First-principles data

PBE run on monoclinic AlScYN3 (C2/m), under 1.5 GPa pressure finished: longest Y bond length in the first coordination shell = 2.506 Å, volumetric strain = -0.874 %